{"compound": "YNiMnZn", "space_group": "R3m, no. 160", "method": "GGA-PBEsol", "volume [Å³ per atom]": 17}
{"compound": "Bi2FeInO6", "space_group": "R3, no. 146", "method": "r2SCAN+U", "elastic constant (C15) [GPa]": 7.0}
{"compound": "Be5Sb2Te4", "space_group": "I4_1/amd, no. 141", "method": "r²SCAN", "volume [Å³ per atom]": 24}
{"compound": "BiMn6O8(PO4)", "space_group": "F-43m, no. 216", "method": "r2SCAN+U", "permittivity at 633 nm (ε1)": 5.3, "permittivity at 633 nm (ε2)": 0.53}
{"compound": "Ag2NiTeO6", "space_group": "P-1, no. 2", "method": "r2SCAN+U", "volume [Å³ per atom]": 12}
{"compound": "Rb3RhH6", "space_group": "Fm-3m, no. 225", "system": "-1.6% uniaxial strain along [110]", "method": "r²SCAN", "volume [Å³ per atom]": 16}
{"compound": "Mn3Fe3Ge2", "space_group": "P-6m2, no. 187", "method": "r²SCAN", "magnetisation [T]": 1.19, "spin polarisation at Fermi level [%]": -27}
{"compound": "KZnBe3F9", "space_group": "P-6c2, no. 188", "method": "r²SCAN", "electron Frohlich coupling": 4.39, "electron polaron binding [meV]": 251, "electron polaron mass [m_e]": 1.9, "mean longitudinal polar phonon [meV]": 53}
{"compound": "Mg2HgCdS4", "space_group": "I-42m, no. 121", "method": "HSE06", "volume [Å³ per atom]": 24}
{"compound": "RbMgNiCl6", "space_group": "C2, no. 5", "method": "r2SCAN+U+rVV10", "quadrupole coupling size (Mg) [MHz]": 3.19, "highest NQR line (Mg) [MHz]": 0.866, "field gradient Vzz (Ni) [×10²¹ V/m²]": -2.77, "field gradient's asymmetry (Ni)": 0.09, "quadrupole coupling size (Ni) [MHz]": 10.9, "highest NQR line (Ni) [MHz]": 5.44}
{"compound": "P63mc GaN(11-20) on I-42d AgGaTe2(101)", "method": "r2SCAN+rVV10 with HSE06 band edges", "valence offset (film less substrate) [eV]": -1.28, "conduction offset (film less substrate) [eV]": 0.866}
{"compound": "titanium tritelluride", "space_group": "P2_1/m, no. 11", "method": "rev-vdW-DF2", "computed band gap [eV]": 0.0}
{"compound": "Mg3Pb5S8", "space_group": "Amm2, no. 38", "system": "bismuth replacing magnesium (BiMg) (site 1 of 2), 1 in 6", "method": "r²SCAN", "remark": "doubtful", "substitution energy [eV]": 3.2}
{"compound": "Zr3O", "space_group": "R-3c, no. 167", "method": "r²SCAN", "compliances at 0 K (S11 + S12) [1/TPa]": 3.98, "compliances at 0 K (S13) [1/TPa]": -1.56, "compliances at 0 K (S33) [1/TPa]": 5.57}
{"compound": "TiSi", "space_group": "P4/mmm", "method": "OFR2", "volume [Å³ per atom]": 15}
{"compound": "Ti4Pt2Cu3", "space_group": "P-3m1", "method": "r²SCAN", "volume [Å³ per atom]": 15}